When C12H6N2O2S2 (No. 14) is calculated with r²SCAN+rVV10, the electrons per atom (filled shells, C 2p) is 2.5, the band centre from the valence band top (filled shells, C 2p) is -5.65 eV, the electrons per atom (filled shells, H 1s) is 0.6, the band centre from the valence band top (filled shells, H 1s) is -7.54 eV, the electrons per atom (filled shells, O 2p) is 4.6 and the band centre from the valence band top (filled shells, O 2p) is -4.41 eV.
We ran r²SCAN on BaAlB4O8(OH)·H2O (No. 15) and found that its electrons per atom (filled shells, B 2p) is 1.1, its band centre from the valence band top (filled shells, B 2p) is -4.60 eV, its electrons per atom (filled shells, O 2p) is 5.0 and its band centre from the valence band top (filled shells, O 2p) is -2.73 eV.